{"formula": "orthorhombic GaAlN2", "sg": "Pmc21, orthorhombic", "case": "N interstitial, in the growth that favours it most", "xc": "r²SCAN with HSE06 band edges", "remark": "further charges may be stable", "formation energy with the Fermi level at midgap [eV]": 5.72}
{"formula": "orthorhombic Sc2TeSe2", "sg": "Immm, orthorhombic", "case": "Se-on-Te antisite, in the growth that favours it most", "xc": "r²SCAN+rVV10 with HSE06 band edges", "formation energy with the Fermi level at midgap [eV]": 0.17}
{"formula": "cubic CdZn7Se8", "sg": "F-43m, cubic", "case": "Zn-site vacancy, site 4b at 0.5 0.5 0.5, in the growth that favours it most", "xc": "r²SCAN with HSE06 band edges", "formation energy with the Fermi level at midgap [eV]": 1.09}
{"formula": "hexagonal CaAgP", "sg": "P-62m, hexagonal", "case": "Sr atom occupying an Ag lattice site, in the growth that favours it most", "xc": "r²SCAN with HSE06 band edges", "formation energy with the Fermi level at midgap [eV]": 1.92}
{"formula": "Ba2PtZrO6", "sg": "Fm-3m", "case": "Pt on Ba's site, in the growth that favours it most", "xc": "r²SCAN with HSE06 band edges", "formation energy with the Fermi level at midgap [eV]": 3.23}
{"formula": "zinc-blende indium arsenide", "case": "As-on-In antisite, in the growth that favours it most", "xc": "r²SCAN+rVV10 with HSE06 band edges", "remark": "further charges may be stable", "formation energy with the Fermi level at midgap [eV]": 1.05}
{"formula": "monoclinic Cd3Te2Se", "sg": "Cc, monoclinic", "case": "F atom occupying a Se lattice site, in the growth that favours it most", "xc": "r²SCAN+rVV10 with HSE06 band edges", "formation energy with the Fermi level at midgap [eV]": 1.04}
{"formula": "rhombohedral Ga4AlSb5", "sg": "R3m, rhombohedral", "case": "Mg atom occupying an Al lattice site, in the growth that favours it most", "xc": "r²SCAN+rVV10 with HSE06 band edges", "formation energy with the Fermi level at midgap [eV]": 0.30}
{"formula": "monoclinic gallium niobate (GaNbO4)", "sg": "C2/m, monoclinic", "case": "Ga interstitial, in the growth that favours it most", "xc": "r²SCAN with HSE06 band edges", "remark": "further charges may be stable", "formation energy with the Fermi level at midgap [eV]": 0.01}